DFT results

## Sr₂Au₆Zn₃ (R3̄c)
r²SCAN, with independent particles results
365 nm k value of the film: 2.05
film n at 365 nm: 1.26

## CrNi₁₂Si₃ (P4/mmm)
r²SCAN, with independent particles results
365 nm k value of the film: 2.65
film n at 365 nm: 1.73

## HgTiS2 (R-3m)
r²SCAN+rVV10, with independent particles results
365 nm k value of the film: 1.05
film n at 365 nm: 2.20

## AcB₆ (Pm3̄m)
r²SCAN, with independent particles results
365 nm k value of the film: 0.80
film n at 365 nm: 3.03

## Sc₃Te₃Se (I4₁32)
r²SCAN+rVV10, with independent particles results
365 nm k value of the film: 1.48
film n at 365 nm: 2.88

## ScTa₃N₄ (Pm3̄m)
r²SCAN, with independent particles results
365 nm k value of the film: 1.69
film n at 365 nm: 0.63

## Mn₂FeSn₃ (Cmmm)
r²SCAN, with independent particles results
365 nm k value of the film: 2.75
film n at 365 nm: 2.54